DFT results

Magnesium at the indium position (Mg_{In}) in ScInS₃ (Cmc2₁) was studied in r2SCAN+rVV10 with HSE06 band edges, where its unpaired-electron count n_unp at a net charge of +1 equals 0.00, its unpaired-electron count n_unp at a net charge of 0 equals 1 and its unpaired-electron count n_unp at a net charge of -1 equals 0.00.

Within r2SCAN with HSE06 band edges, interstitial titanium (Tiᵢ) in rutile TiO₂ (P4₂/mnm) (remark: further charges may be stable) is found to have an unpaired-electron count n_unp at a net charge of +4 of 0.00, an unpaired-electron count n_unp at a net charge of +3 of 1 and an unpaired-electron count n_unp at a net charge of +2 of 0.00.

Within r2SCAN with HSE06 band edges, Ge vacancy in SrGe2P2 (P42mc) (site 4e at 0.33 0.5 0.37) (remark: further charges may be stable) is found to have an unpaired-electron count n_unp at a net charge of +2 of 0.00, an unpaired-electron count n_unp at a net charge of +1 of 1, an unpaired-electron count n_unp at a net charge of 0 of 0.00 and an unpaired-electron count n_unp at a net charge of -4 of 0.00.

Within r2SCAN with HSE06 band edges, Ta vacancy in Na2Ta4O11 (R-3c) (site 6b at 0 0 0) is found to have an unpaired-electron count n_unp at a net charge of +1 of 0.00, an unpaired-electron count n_unp at a net charge of 0 of 1, an unpaired-electron count n_unp at a net charge of -1 of 2 and an unpaired-electron count n_unp at a net charge of -5 of 0.00.

Within r2SCAN+rVV10 with HSE06 band edges, interstitial Te in Zn2TeSe (Cm) is found to have an unpaired-electron count n_unp at a net charge of +2 of 0.00, an unpaired-electron count n_unp at a net charge of +1 of 1 and an unpaired-electron count n_unp at a net charge of 0 of 0.00.

Antimony at the tellurium position (Sb_{Te}) in Ba₂P₂TeO₉ (P-1) was studied in r2SCAN with HSE06 band edges, where its unpaired-electron count n_unp at a net charge of +1 equals 0.00, its unpaired-electron count n_unp at a net charge of 0 equals 1 and its unpaired-electron count n_unp at a net charge of -1 equals 0.00.